{"compound": "rhombohedral GdNi₄Ga₂Al", "space_group": "R3̄m", "method": "MS-PBEl", "remark": "another spin order may be lower", "magnetic moment [μB per formula unit]": 7.14}
{"compound": "hexagonal Mg₅(AsO₄)₃F", "space_group": "P6₃/m", "method": "DFT (r2SCAN)", "magnetic moment [μB per formula unit]": 0.00}
{"compound": "VAu6Zn", "space_group": "P4/mmm", "method": "DFT (PBEsol)", "magnetic moment [μB per formula unit]": 0.00}
{"compound": "Si3O6S", "space_group": "Cmm2", "method": "r2SCAN+rVV10", "magnetic moment [μB per formula unit]": 0.00}
{"compound": "rutile VO₂", "method": "revPBE", "magnetic moment [μB per formula unit]": 1.00}
{"compound": "MgAl2Te4", "space_group": "I-4", "method": "r2SCAN+rVV10", "magnetic moment [μB per formula unit]": 0.00}
{"compound": "orthorhombic K₇AgSc₈Cl₁₆F₁₆", "space_group": "Fmm2", "method": "DFT (r2SCAN)", "magnetic moment [μB per formula unit]": 0.00}
{"compound": "cubic Ca₃NPo", "space_group": "Pm3̄m", "method": "r2SCAN+rVV10", "remark": "the magnetic order is undecided", "magnetic moment [μB per formula unit]": 0.2}
{"compound": "cubic ZnO₂", "method": "DFT (r2SCAN)", "magnetic moment [μB per formula unit]": 0.00}
{"compound": "tetragonal TiNiCu", "space_group": "I4mm", "method": "DFT (r2SCAN)", "magnetic moment [μB per formula unit]": 0.00}
{"compound": "rhombohedral Zr₂Ta₂SnC₃Sb", "space_group": "R3m", "method": "r2SCAN+rVV10", "magnetic moment [μB per formula unit]": 0.00}
{"compound": "cubic Tl₂CaO₄", "space_group": "Fd3̄m", "method": "DFT (r2SCAN)", "magnetic moment [μB per formula unit]": 0.00}
{"compound": "rhombohedral MnS₂", "space_group": "R3̄m", "method": "rev-vdW-DF2", "remark": "other calculations of this phase find no net moment", "magnetic moment [μB per formula unit]": 2.79}
{"compound": "tetragonal FeBiO₄", "space_group": "I4₁/a", "method": "DFT (r2SCAN)", "remark": "other calculations of this phase find no net moment", "magnetic moment [μB per formula unit]": 3.00}
{"compound": "Na2CdCl4", "space_group": "Pbam", "method": "r2SCAN+rVV10", "magnetic moment [μB per formula unit]": 0.00}
{"compound": "monoclinic Be₂(SO₄)F₂", "space_group": "C2", "method": "DFT (PBE)", "magnetic moment [μB per formula unit]": 0.00}
{"compound": "orthorhombic Ni₃CoO₄", "space_group": "Cmmm", "method": "hybrid DFT (HSE06)", "magnetic moment [μB per formula unit]": 1.00}
{"compound": "tetragonal Fe₃Pt₄Si", "space_group": "I4/mmm", "method": "DFT (LDA)", "remark": "another spin order may be lower", "magnetic moment [μB per formula unit]": 9.46}
{"compound": "L12 Ni₃Pt", "method": "AM05", "magnetic moment [μB per formula unit]": 2.50}
{"compound": "Pb2Y7Bi6CdTe24", "space_group": "R3m", "method": "r2SCAN+rVV10", "magnetic moment [μB per formula unit]": 0.00}
{"compound": "LuAgF4", "space_group": "P-1", "method": "hybrid DFT (HSE06)", "magnetic moment [μB per formula unit]": 0.00}
{"compound": "trigonal Bi₂Ge₂S₅", "space_group": "P3̄m1", "method": "r2SCAN+D4", "magnetic moment [μB per formula unit]": 0.00}
{"compound": "OsSbSe", "space_group": "P21/c", "method": "r2SCAN+rVV10", "magnetic moment [μB per formula unit]": 0.00}
{"compound": "tetragonal BeMn₃Te₄", "space_group": "P4̄m2", "method": "hybrid DFT (HSE06)", "remark": "not the ground state", "magnetic moment [μB per formula unit]": 15.00}